Computed values

monoclinic Br₄CuMn (P2/c)
functional: r2SCAN+U+rVV10
volume of the conventional unit cell: 306.5 Å³
number of atoms in the cell: 12
volume per atom: 25.54 Å³

Fe2AlV (Cmmm)
functional: hybrid DFT (HSE06)
volume of the conventional unit cell (Z = 2): 90.10 Å³